DFT results

With DFT (r2SCAN), we obtain for NiLi2Si3 (space group #166) a density of 3.23 g/cm³, a cohesive energy of 3.88 eV/atom and a states at Fermi level of 0.30 per eV per atom. Calculations on NaAg3Te2 (space group P-3m1) with HSEsol yield a calculated least direct gap of 2.20 eV, a density of 5.35 g/cm³ and an energy above competing phases of 121 meV/atom. Calculations on Sr3Bi2Si3O12 (space group Ia-3d) with DFT (r2SCAN) yield a formation energy of -2.7 eV per atom. With r2SCAN+rVV10, we obtain for BaSe3 (space group #113) a density of 5.52 g/cm³, an energy above competing phases of -43 meV/atom and a cohesive energy of 3.85 eV/atom. Experimentally, BaSe3 (P-421m) has a density of 5.52 g/cm³ (BaS3 type, X-ray powder diffraction). Calculations on NaKO (space group #129) with DFT (r2SCAN) yield a static dielectric constant of 12. With r2SCAN+rVV10, we obtain for LiPbF3 (space group R3c) a density of 7.58 g/cm³, an energy above competing phases of 5 meV/atom and a cohesive energy of 4.31 eV/atom. Calculations on SnGeCl2F2 (space group P21) with r2SCAN+rVV10 yield an energy above competing phases of 15 meV/atom. With DFT-PBE, we obtain for GaNi12Si6 (space group #166) a magnetic moment of 0.0 μB per atom. Calculations on SnLi2GeO4 (space group #5) with DFT (r2SCAN) yield a density of 4.66 g/cm³, an energy above competing phases of 103 meV/atom and a cohesive energy of 4.55 eV/atom. With DFT-PBE, we obtain for CuNiZrAs2 (space group #156) a magnetic moment of 0.0 μB per atom. Calculations on BaLiTeF (space group #129) with DFT (r2SCAN) yield a density of 4.87 g/cm³, an energy above competing phases of 55 meV/atom and a cohesive energy of 4.28 eV/atom. With vdW-DF-cx, we obtain for HoSI (space group Pmmn) a volume of 33 Å³ per atom.